Calculated properties

At the r2SCAN shifted to the HSE06 gap level, ordered Ba0.8Ca0.2F2 [I4/m] shows a long-wavelength index of refraction of 1.50, a clamped-ion dielectric permittivity ε(∞) of 2.25, a 589 nm refractive index of 1.51, a zero-frequency electronic birefringence Δn(0) of 0.000, a birefringence at a wavelength of 589 nm of 0.001 and an Abbe number V_d of 92.

According to r2SCAN shifted to the HSE06 gap+SOC, BiHgBaK [F-43m] has a long-wavelength index of refraction of 4.57, a clamped-ion dielectric permittivity ε(∞) of 20.9, a 589 nm refractive index of 2.33, a lowest photon energy with direct absorption coefficient α_dir ≥ 1 μm⁻¹ of 0.71 eV, a calculated blueshift of the absorption onset from the bandgap of 0.00 eV and a lowest photon energy with direct absorption coefficient α_dir ≥ 10 μm⁻¹ of 0.89 eV.

At the r2SCAN+rVV10 shifted to the HSE06 gap level, InKS2 [C2/c] shows a long-wavelength index of refraction of 2.07, a clamped-ion dielectric permittivity ε(∞) of 4.30, a 589 nm refractive index of 2.16, a zero-frequency electronic birefringence Δn(0) of 0.016, a birefringence at a wavelength of 589 nm of 0.023 and an Abbe number V_d of 16.

At the r2SCAN+U shifted to the HSE06 gap level, WCoGdNaO6 [P21] shows a long-wavelength index of refraction of 2.14, a clamped-ion dielectric permittivity ε(∞) of 4.59, a 589 nm refractive index of 2.21, a zero-frequency electronic birefringence Δn(0) of 0.059, a birefringence at a wavelength of 589 nm of 0.073 and an Abbe number V_d of 22.

At the r2SCAN+U+rVV10 shifted to the HSE06 gap level, MnRbSbI6 [P312] shows a long-wavelength index of refraction of 2.24, a clamped-ion dielectric permittivity ε(∞) of 5.03, a 589 nm refractive index of 2.45, a zero-frequency electronic birefringence Δn(0) of 0.081, a birefringence at a wavelength of 589 nm of 0.128 and an Abbe number V_d of 6.8.

At the r2SCAN shifted to the HSE06 gap level, Ag3IO6 [C2/m] shows a long-wavelength index of refraction of 4.02, a clamped-ion dielectric permittivity ε(∞) of 16.2, a zero-frequency electronic birefringence Δn(0) of 3.217, a birefringence at a wavelength of 589 nm of 1.034 and a lowest photon energy with direct absorption coefficient α_dir ≥ 1 μm⁻¹ of 0.96 eV.

At the r2SCAN+rVV10 shifted to the HSE06 gap level, GeAs4Te7 [P-3m1] shows a long-wavelength index of refraction of 7.50, a clamped-ion dielectric permittivity ε(∞) of 56.3, a 589 nm refractive index of 4.95, a zero-frequency electronic birefringence Δn(0) of 0.715, a birefringence at a wavelength of 589 nm of 1.227 and a lowest photon energy with direct absorption coefficient α_dir ≥ 1 μm⁻¹ of 0.62 eV.

At the r2SCAN shifted to the HSE06 gap level, Ba4MgRe2O12 [R3m] shows a long-wavelength index of refraction of 2.18, a clamped-ion dielectric permittivity ε(∞) of 4.74, a 589 nm refractive index of 2.27, a zero-frequency electronic birefringence Δn(0) of 0.038, a birefringence at a wavelength of 589 nm of 0.041 and an Abbe number V_d of 16.

According to r2SCAN+rVV10 shifted to the HSE06 gap, C6H18N4O7S2 [P-1] has a long-wavelength index of refraction of 1.62, a clamped-ion dielectric permittivity ε(∞) of 2.63, a 589 nm refractive index of 1.64, a zero-frequency electronic birefringence Δn(0) of 0.063, a birefringence at a wavelength of 589 nm of 0.067 and an Abbe number V_d of 60.

According to r2SCAN+rVV10 shifted to the HSE06 gap, In2Bi4S9 [P-3c1] has a long-wavelength index of refraction of 3.21, a clamped-ion dielectric permittivity ε(∞) of 10.3, a 589 nm refractive index of 3.95, a zero-frequency electronic birefringence Δn(0) of 0.062, a birefringence at a wavelength of 589 nm of 0.010 and a lowest photon energy with direct absorption coefficient α_dir ≥ 1 μm⁻¹ of 2.04 eV.

According to r2SCAN shifted to the HSE06 gap, RhInMgO4 [P4122] has a long-wavelength index of refraction of 2.07, a clamped-ion dielectric permittivity ε(∞) of 4.29, a 589 nm refractive index of 2.13, a zero-frequency electronic birefringence Δn(0) of 0.015, a birefringence at a wavelength of 589 nm of 0.019 and an Abbe number V_d of 25.

According to r2SCAN+rVV10 shifted to the HSE06 gap, PbEuI4 [C2/m] has a long-wavelength index of refraction of 2.07, a clamped-ion dielectric permittivity ε(∞) of 4.30, a 589 nm refractive index of 2.15, a zero-frequency electronic birefringence Δn(0) of 0.056, a birefringence at a wavelength of 589 nm of 0.076 and a lowest photon energy with direct absorption coefficient α_dir ≥ 1 μm⁻¹ of 3.15 eV.